Calculated properties

With DFT (r2SCAN), we obtain for Hf2TaWSi2 (space group Pmn21) (2 + 2 superlattice) a mean nearest-neighbour (NN) distance of tantalum for a coordination number of 6 of 2.651 Å.